Calculated properties

| Formula | Symmetry | Theory | Remark | Site magnetic moment (max.) [μ_B] | Saturation magnetisation μ_0M_s [T] | Lowest energy among non-FM spin configurations, referenced to FM [meV per magnetic atom] |
|---|---|---|---|---|---|---|
| Ni4Mg3O8 | #166 | r2SCAN+U | - | 1.70 | 0.00 | -2 |
| Hf2TiO5 | Cmcm | r2SCAN+U | the magnetic order is undecided | 1.30 | 0.21 | 0.0 |